LaAuSb (P63/mmc) | r²SCAN+rVV10 | specific heat at 300 K: 0.164 J/(g K)
O4ScV (Cmcm), at T = 300 K | DFT (r2SCAN) | lattice thermal conductivity (a): 13 W/(m K) | lattice thermal conductivity (b): 7.3 W/(m K) | lattice thermal conductivity (c): 11 W/(m K)